First-principles data

formula & symmetry & system & functional & remark & result \\
\hline
PdMg2La & Cmcm & - & DFT-r2SCAN & - & volume 23.8 Å³/atom \\
Cu2LaSbAs & P4/nmm & - & DFT-r2SCAN & - & resistivity times mean free path along worst axis 77.6 ×10⁻¹⁶ Ω m² \\
TcCaF6 & P312 & - & DFT-HSE06 & - & calculated band gap 4.53 eV \\
BiHo3Na4O8 & R-3m & - & DFT-r2SCAN & - & formation energy -2.67 eV/atom \\
In2Ga2Co3 & R-3m & biaxially strained by -1.5% in the (10-10) plane & DFT-r2SCAN & - & volume 14.5 Å³/atom \\
Fe(H2PO4)2·2H2O & P21/c & - & r2SCAN+U+rVV10 and HSE06 & - & static dielectric constant 5.3 \\
Fe2C & Pnnm & - & DFT-r2SCAN & - & rms displacement along one axis at 0 K (Fe) 0.040 Å; rms displacement along one axis at 0 K (C) 0.054 Å \\
a-Si2Y2O7/GaN heterojunction & - & - & DFT-r2SCAN & a learned potential made the glass & insulator density 3.71 g/cm³; insulator's optical permittivity 2.92 \\
MgBa2Li6(310) & C2/m & - & r2SCAN+rVV10 & - & work function 2.79 eV \\
Cu2BiAgF8 & I422 & - & DFT-r2SCAN & - & nearest neighbours (Cu–F) 1.89 Å; nearest neighbours (Bi–F) 2.36 Å; nearest neighbours (Ag–F) 2.51 Å \\
SnIn2AuBa & Imm2 & - & DFT-r2SCAN & - & colour CIELAB (L*) 79; colour CIELAB (a*) 3; colour CIELAB (b*) -2; colour CIELAB (C*) 4 \\
Ba4P2ClBr & P2/m & - & DFT-PBEsol & - & bulk modulus 30 GPa \\
Sc5Sb3S & P63/mcm & - & PET-OMAD-S (machine-learned potential) & - & volume 20.6 Å³/atom \\
CuYCsBr5 & C2/c & - & r2SCAN+SOC & - & r2SCAN gap with the coupling 2.22 eV \\
Co4WMoAl6 & I4/mmm & same cell size and shape as Ti6MoWCo4 & PBEsol+SOC & - & net magnetic moment 0.17 μB/atom \\
Ba4ZrAs4 & P42/nmc & at 300 K & r2SCAN+rVV10 & - & cubic forces at classical thermal displacements percent of harmonic 19; four phonon percent of heat carrying phonons scattering 7; tunnelling percent of conductivity 11 \\